DFT results

HfZrGe2SbTe (P4/nmm, no. 129) was studied in r2SCAN+rVV10, where its unit-cell volume equals 259.2 Å³ and its number of atoms in the cell equals 12.
Within DFT (r2SCAN), FeNiRhIr (Pmm2) is found to have a unit-cell volume of 51.08 Å³ and a number of formula units Z of 1.
Within PET-OMat-S (machine-learned potential), AuPTeI (Pmc21, no. 26) is found to have a unit-cell volume of 226.4 Å³ and a number of formula units Z of 2.
SnGeHfSiO8 (Imm2) was studied in DFT-PBEsol, where its unit-cell volume (Z = 2) equals 251.1 Å³.
TaW4 (I4/mmm, no. 139) was studied in rev-vdW-DF2, where its unit-cell volume equals 162.4 Å³, its number of formula units Z equals 2 and its volume per atom equals 16.24 Å³.
CdHgSiSe4 (I-4, no. 82) was studied in DFT (r2SCAN), where its unit-cell volume (14 atoms) equals 371.0 Å³.
Within DFT-PBEsol, Al2O3 (R3m, no. 160) is found to have a unit-cell volume (hexagonal axes, 15 atoms) of 136.5 Å³.
Within r2SCAN+rVV10, C7H4Cl2N4 (P21/c, no. 14) is found to have a unit-cell volume (Z = 4) of 807.8 Å³ and a volume per atom of 11.88 Å³.